Computed values

[MACE-MPA-0 (machine-learned potential)] Co4Cu3Pd (P-6m2, no. 187): unit cell volume (Z = 1) = 95.67 Å³
[HSE06+D3] PNBr2 (Cmc21, no. 36): unit cell volume = 466.4 Å³, number of formula units Z = 4
[PBEsol] SnSi3O8 (Cmmm): conventional cell volume = 213.2 Å³, number of atoms in the cell = 24
[r2SCAN] LiSc2O3 (P-3m1, no. 164): unit cell volume (6 atoms) = 62.58 Å³, volume per atom = 10.43 Å³
[PBEsol] Hf6MnVN2 (Amm2, no. 38): volume of the unit cell (20 atoms) = 312.6 Å³
[MACE-MPA-0 (machine-learned potential)] CTi3O8 (R3m, no. 160): volume of the unit cell (hexagonal axes) = 723.3 Å³, number of formula units Z = 3, volume per atom = 20.09 Å³
[r2SCAN] RbLi2TaSi4O12 (C2): unit cell volume (Z = 2) = 481.6 Å³, volume per atom = 12.04 Å³
[r2SCAN+D3(BJ)] Sb2Se2Te (R-3m, no. 166): cell volume (hexagonal axes, Z = 3) = 431.8 Å³, volume per atom = 28.79 Å³
[LDA] ordered Hf0.5Ti0.5O2 (I-4m2, no. 119): volume of the unit cell (12 atoms) = 147.5 Å³
[PBEsol] AgGaS2 (P3m1): unit-cell volume = 73.42 Å³, number of formula units Z = 1
[LDA] Sn (Fm-3m): cell volume (4 atoms) = 102.8 Å³, volume per atom = 25.70 Å³
[PBEsol] Nb3VRh4In2 (Amm2, no. 38): cell volume V = 321.6 Å³, number of atoms in the cell = 20
[r2SCAN+rVV10] RhSiSe3Cl (R-3, no. 148): unit cell volume (hexagonal axes) = 878.0 Å³, number of formula units Z = 6, volume per atom = 24.39 Å³
[MS2] LaOs4Sb12 (Im-3, no. 204): conventional cell volume = 809.5 Å³, number of formula units Z = 2
[SevenNet-0 (machine-learned potential)] Co2MnAl (P4/mmm, no. 123): unit cell volume = 47.85 Å³, number of atoms in the cell = 4
[r2SCAN+SOC] CaYAu2Ga4 (Amm2, no. 38): cell volume = 305.7 Å³, number of atoms in the cell = 16
[r2SCAN] Sc8Ni2Al (C2/m, no. 12): cell volume V = 463.1 Å³, number of formula units Z = 2
[HSE06] Ta3Co4Rh (Cmmm): conventional cell volume (Z = 2) = 212.0 Å³
[PBEsol] Ta2W2CN3 (Pm, no. 6): unit cell volume (8 atoms) = 83.25 Å³
[r2SCAN] BaSrCa2As2O (I4mm, no. 107): volume of the conventional unit cell (Z = 2) = 362.8 Å³
[r2SCAN] InRuO4 (P21212, no. 18): cell volume V = 138.8 Å³, number of atoms in the cell = 12
[HSE06] Ag2La2ON3 (Pm): unit cell volume (Z = 1) = 122.7 Å³
[Stillinger-Weber (force field)] HgZnSeTe (R3m): volume of the unit cell (hexagonal axes) = 338.7 Å³, number of atoms in the cell = 12
[HISS+SOC] Cu2Hg2In2TeS5 (P1, no. 1): unit cell volume (12 atoms) = 285.9 Å³, volume per atom = 23.83 Å³
[r2SCAN] SrPdPtGa5 (Imm2, no. 44): unit cell volume (16 atoms) = 301.4 Å³
[r2SCAN+rVV10] MgNi2Ga (P4/mmm): cell volume V (4 atoms) = 50.80 Å³
[SevenNet-l3i5 (machine-learned potential)] Ba3Be3AsP2H3 (R3, no. 146): volume of the conventional unit cell (hexagonal axes) = 654.2 Å³, number of formula units Z = 3, volume per atom = 18.17 Å³
[PET-OMAD-S (machine-learned potential)] MgRhZn (Amm2): volume of the conventional unit cell = 173.1 Å³, number of atoms in the cell = 12, volume per atom = 14.42 Å³
[r2SCAN] Cs2CdGeI6 (Fm-3m, no. 225): unit cell volume (40 atoms) = 1699 Å³, volume per atom = 42.47 Å³
[r2SCAN] Ca3GeO5 (P63mc, no. 186): volume of the conventional unit cell = 240.7 Å³, number of formula units Z = 2
[r2SCAN+rVV10] PbGa2Br2Cl2 (C2/m, no. 12): unit cell volume = 425.0 Å³, number of formula units Z = 2, volume per atom = 30.36 Å³
[r2SCAN+rVV10] Y3ScTe6 (R-3, no. 148): unit cell volume (hexagonal axes) = 2072 Å³, number of atoms in the cell = 60, volume per atom = 34.54 Å³